Calculations on DyTiO3Cl in C2/m, monoclinic (300 K) with r²SCAN yield a phonon frequency at 50% of cumulative κ_lat (grain size 100 nm) of 75 cm⁻¹ and a phonon frequency at 90% of cumulative κ_lat (grain size 100 nm) of 343 cm⁻¹.
Calculations on BaDy2O4 in Pnma, orthorhombic (300 K) with r²SCAN yield a phonon frequency at 50% of cumulative κ_lat (grain size 100 nm) of 78 cm⁻¹ and a phonon frequency at 90% of cumulative κ_lat (grain size 100 nm) of 147 cm⁻¹.
Calculations on Nd2MgSnO6 in P2_1/c, monoclinic (600 K) with r²SCAN yield a phonon frequency at 50% of cumulative κ_lat (grain size 100 nm) of 63 cm⁻¹ and a phonon frequency at 90% of cumulative κ_lat (grain size 100 nm) of 270 cm⁻¹.
With r²SCAN+rVV10, we obtain for Sr2Hf3S8 in C2/m, monoclinic (300 K) a phonon frequency at 50% of cumulative κ_lat (grain size 100 nm) of 44 cm⁻¹ and a phonon frequency at 90% of cumulative κ_lat (grain size 100 nm) of 132 cm⁻¹.